DFT results

Crystal & Functional & Remark & Allen-Feldman thermal conductivity at 300 K [W/(m K)] & Thermal diffusivity at 300 K [mm²/s] \\
\hline
amorphous Si58Y37Al5 oxynitride with 15% N & r²SCAN+rVV10 & a learned potential made the glass; this method failed its lab check; its conductivities tend to be low & 0.781 & 0.380 \\
amorphous Hf-doped ZrO$_2$ (10 cation % Hf) & r²SCAN+rVV10 & a learned potential made the glass; this method failed its lab check; its conductivities tend to be low & 1.04 & 0.406 \\
a-Hf$_{0.64}$Sc$_{0.36}$O$_x$ & r²SCAN+rVV10 & a learned potential made the glass; this method failed its lab check; its conductivities tend to be low & 0.881 & 0.346 \\
a-Al$_{0.5}$Hf$_{0.33}$Y$_{0.17}$O$_x$ & r²SCAN+rVV10 & a learned potential made the glass; this method failed its lab check; its conductivities tend to be low & 0.893 & 0.362 \\
a-C:H (34 at.% H, ρ = 1.743 g/cm³) & r²SCAN+rVV10 & a learned potential made the glass; this method failed its lab check; its conductivities tend to be low & 0.970 & 0.580 \\
a-La$_{0.61}$Al$_{0.29}$Ba$_{0.1}$O$_x$ & r²SCAN+rVV10 & a learned potential made the glass; this method failed its lab check; its conductivities tend to be low & 0.692 & 0.338 \\
a-Ge–Te–S (5 at.% Ge, 47 at.% Te and 48 at.% S) & r²SCAN+rVV10 & a learned potential made the glass; this method failed its lab check; its conductivities tend to be low & 0.149 & 0.119 \\
a-Al-Hf-Si-Zr-O-N (cation ratio Al:Hf:Si:Zr = 35:24:24:17, N/(N+O) = 0.09) & r²SCAN+rVV10 & a learned potential made the glass; this method failed its lab check; its conductivities tend to be low & 0.871 & 0.371 \\
a-Ge–As–S (21 at.% Ge, 21 at.% As and 58 at.% S) & r²SCAN+rVV10 & a learned potential made the glass; this method failed its lab check; its conductivities tend to be low & 0.200 & 0.145 \\
a-Al$_{0.56}$Si$_{0.3}$P$_{0.14}$O$_x$ & r²SCAN+rVV10 & a learned potential made the glass; the cells have voids; this method failed its lab check; its conductivities tend to be low & 0.972 & 0.488 \\
amorphous aluminum lanthanum oxide (La/(Al+La) = 0.4) & r²SCAN+rVV10 & a learned potential made the glass; this method failed its lab check; its conductivities tend to be low & 0.834 & 0.377 \\
amorphous Al55Hf40Sr5 oxide & r²SCAN+rVV10 & a learned potential made the glass; this method failed its lab check; its conductivities tend to be low & 0.885 & 0.360 \\
amorphous Sn56Mg23Zn16W5 oxide & r²SCAN+rVV10 & a learned potential made the glass; this method failed its lab check; its conductivities tend to be low & 0.789 & 0.316 \\
a-Si (ρ = 2.285 g/cm³) & r²SCAN+rVV10 & a learned potential made the glass; this method failed its lab check; its conductivities tend to be low & 0.833 & 0.504 \\
a-As–Sb–Se (13 at.% As, 34 at.% Sb and 53 at.% Se) & r²SCAN+rVV10 & a learned potential made the glass; this method failed its lab check; its conductivities tend to be low & 0.166 & 0.125 \\
a-Sb–Te–Se (25 at.% Sb, 38 at.% Te and 37 at.% Se) & r²SCAN+rVV10 & a learned potential made the glass; this method failed its lab check; its conductivities tend to be low & 0.153 & 0.125 \\